Computed values

## LiCuHfSe3 in P21/m
r2SCAN results
E(VB) − E(VB−1): 0.31 eV

## Bi2 Rh2 Ti1 Zr1 in #6
r2SCAN results
E(VB) − E(VB−1): 0.00 eV

## Ge1 Rb1 Se3 Y1 in #11
r2SCAN+rVV10 results
E(VB) − E(VB−1): 0.43 eV

## Al7 B1 N8 in #8
r2SCAN results
E(VB) − E(VB−1): 0.04 eV

## Rb2Li3GaO4 in Ibam
r2SCAN results
E(VB) − E(VB−1): 0.03 eV

## Ca1 O6 Pd1 Se1 in #149
r2SCAN results
E(VB) − E(VB−1): 0.03 eV

## ordered Sn0.5Ge0.5Te in #6
r2SCAN+rVV10 results
E(VB) − E(VB−1): 0.79 eV

## Cl2 F4 Li1 V1 in #139
r2SCAN+rVV10 results
E(VB) − E(VB−1): 0.10 eV